First-principles data

Task: estimate the r²SCAN+rVV10 result for PdIn₆Bi₂ (No. 189).
Answer: average Bader volume per Pd atom 21.4 Å^3, average Bader volume per In atom 24.6 Å^3 and average Bader volume per Bi atom 32.7 Å^3

Q: What does r²SCAN+SOC give for Ba₂Ca₂Sb₂O (No. 139) (remark: The undoped crystal's own electrons and holes change the coefficient by 10 μV/K or more up to 10¹⁸ per cm³ at 600 K and up to 10¹⁹ at 900 K, and the second set's often at heavier doping and lower temperature too. Those values hang on the gap, and on giving electrons and holes the same relaxation time. r2SCAN usually makes a gap too narrow. HSE06 gives these bands a gap of 0.72 eV)?
A: The a-axis Seebeck coefficient αa (undoped, T = 300 K) is -35 uV/K, the a-axis Seebeck coefficient αa (undoped, T = 600 K) is -28 uV/K, the a-axis Seebeck coefficient αa (undoped, T = 900 K) is -36 uV/K, the Seebeck coefficient Sc of the undoped material at 300 K is -385 uV/K, the Seebeck coefficient Sc of the undoped material at 600 K is -305 uV/K and the Seebeck coefficient Sc of the undoped material at 900 K is -242 uV/K.

Q: What does LDA+U give for YAuO₂ (No. 194)?
A: The mean atomic volume is 16 Å³ per atom.

Q: What does r2SCAN give for MgSc₂O₄ (No. 227) (no spin)?
A: The enthalpy of formation is -3.6 eV atom⁻¹.

Q: What does HSE06 give for AmVO₄ (No. 70)?
A: The theoretical Eg (direct) is 3.11 eV.

Q: What does r2SCAN give for K₂AcSbTe₄ (No. 10)?
A: The enthalpy of formation is -1.2 eV atom⁻¹.

Q: What does PBEsol give for Al4BSb5 (R3m) (remark: without LO-TO splitting)?
A: The maximum zone-center phonon frequency (no LO-TO splitting) is 543 cm⁻¹.

Task: estimate the HSE06+SOC result for the Ge/Si₁₋ₓGeₓ (x = 0.15625) interface on a (001) Ge substrate.
Answer: CBO (Si₀.₈₄₃₇₅Ge₀.₁₅₆₂₅ relative to Ge) -0.645 eV, VBO (Ge relative to Si₀.₈₄₃₇₅Ge₀.₁₅₆₂₅) 0.440 eV, theoretical bandgap of Ge 0.716 eV and theoretical bandgap of Si₀.₈₄₃₇₅Ge₀.₁₅₆₂₅ 0.510 eV

Task: estimate the r²SCAN+rVV10 result for (N₂H₆)(H₂PO₄)₂ (No. 14).
Answer: E(VB) − E(VB−1) 0.00 eV

Q: What does r²SCAN+rVV10 give for Ge2I3Br (C2/m)?
A: The energy above hull (E_hull) is 11 meV atom⁻¹, the cohesive energy (E_coh) is 2.69 eV atom⁻¹, the mass density is 4.87 g cm⁻³ and the energy of formation including the spin-orbit interaction is -0.350 eV atom⁻¹.

Q: What does PBEsol give for WPt8 (I4/mmm)?
A: The mean atomic volume is 15 Å³ per atom.

Task: estimate the r2SCAN result for CaY₂SnO₆ (No. 148).
Answer: minimum tin–oxygen bond distance d_min 2.07 Å, minimum yttrium–oxygen bond distance d_min 2.21 Å and minimum calcium–oxygen bond distance d_min 2.33 Å

Task: estimate the r2SCAN result for Ca₂AuP (No. 38).
Answer: resistivity–mean free path product along the worst axis 416 ×10⁻¹⁶ Ω m²

Task: estimate the HSE06 result for WMo3Te4S4 (P-6m2).
Answer: theoretical VBM–CBM gap 0.0 eV

Q: What does PBEsol give for TaRh (No. 11)?
A: The mean atomic volume is 16 Å³ per atom.

Q: What does r2SCAN give for RuPdSi₄ (No. 166)?
A: The theoretical VBM–CBM gap is 0.0 eV.

Task: estimate the r2SCAN result for Mg₄PtAu (No. 123).
Answer: imaginary part of the dielectric constant due to interband transitions at 3 eV 4.0 and imaginary part of the dielectric constant due to interband transitions at 5 eV 2.7

Task: estimate the r²SCAN+rVV10 result for PbBr3 (C2/m) (+3.38% shear strain between [100] and [010]) (remark: without LO-TO splitting).
Answer: maximum zone-center phonon frequency (no LO-TO splitting) 232 cm⁻¹

Task: estimate the r²SCAN+DMFT at 600 K with a fixed double counting, paramagnetic, with an assumed rate for phonons result for TaCo₃ (No. 194) (double counting: fixed, bands: r2scan, kelvin: 600) (remark: with mostly assumed scattering).
Answer: dc resistivity ρ at T = 600 K (DMFT) 38 μΩ·cm and thermoelectric power calculated within DMFT at 600 K 16 uV/K

Task: estimate the r²SCAN+U result for Li₂Mn(HPO₄)(PO₄) (No. 4).
Answer: energy offset ΔE to the next same-spin valence band 0.00 eV

Task: estimate the r2SCAN result for Ba₅Pt₂Ag (No. 140).
Answer: plasma frequency ωp 1.78 eV, rms electron group velocity at EF 2.73 ×10⁵ m/s, ρ0λ product 45.6 ×10⁻¹⁶ Ω m², minimum plasma energy ħω_p 1.59 eV, highest plasma frequency ωp in any direction 2.11 eV and ρ0λ along the best axis 33.4 ×10⁻¹⁶ Ω m²

Q: What does PBEsol+DMFT give for ScRhCuAu (No. 47)?
A: The theoretical VBM–CBM gap is 0.0 eV.

Q: What does r2SCAN give for Sr₂PrSbO₆ (No. 14)?
A: The bulk modulus is 134 GPa.

Task: estimate the r2SCAN result for Rh₃Sb (No. 139).
Answer: spin contribution to the total magnetic moment with SOC 1.54 μB per formula unit

Task: estimate the HSE06 result for AlTiVO₆ (No. 102).
Answer: theoretical Eg (direct) 2.40 eV and theoretical band gap with SOC 2.40 eV

Task: estimate the r2SCAN result for LaTaO₄ (lanthanum tantalate) (No. 13) (at 600 K).
Answer: median mean free path of heat carriers 12 nm, median phonon group velocity (heat-carrying modes) 2.7 km/s and median τph (heat carriers) 4.1 ps

Q: What does r²SCAN+rVV10 give for Na3HoCl6 (P21/c)?
A: The bulk/shear modulus ratio is 2.08, the P-wave velocity VP is 3.68 km/s, the transverse speed of sound is 1.99 km/s, the average sound speed v_avg is 2.22 km/s, the Debye characteristic temperature is 229 K and the minimum lattice thermal conductivity is 0.51 W/(m·K).

Task: estimate the r2SCAN result for ScZrP (P-62m).
Answer: zz component of the Sc electric-field-gradient tensor in its principal axis system 0.43 ×10²¹ V/m², ηQ(Sc) 0.35, absolute value of the nuclear quadrupole coupling constant of scandium 2.29 MHz, highest zero-field quadrupole resonance frequency of the Sc nuclei 0.485 MHz, zz component of the Zr electric-field-gradient tensor in its principal axis system -1.86 ×10²¹ V/m² and ηQ(Zr) 0.48

Task: estimate the HSE06 result for Ba₂GaNbO₆ (No. 225).
Answer: theoretical minimum direct band gap 4.827 eV

Task: estimate the HSE06 result for Rb₃Y₂InS₆ (No. 12).
Answer: theoretical VBM–CBM gap 3.0 eV

Task: estimate the r2SCAN result for UFeGeN (No. 129).
Answer: optical reflectivity R at 450 nm 45 %, optical reflectivity R at 550 nm 45 %, optical reflectivity R at 633 nm 43 % and optical reflectivity R at 650 nm 43 %

Q: What does r²SCAN+rVV10 shifted to the HSE06 gap give for C₁₀H₆O₆ (No. 15)?
A: The refractive index at 589 nm at 38° to the c axis is 1.58, the n (E ∥ b, λ = 589 nm) is 1.91 and the refractive index at 589 nm for light polarized at 31° to a is 2.21.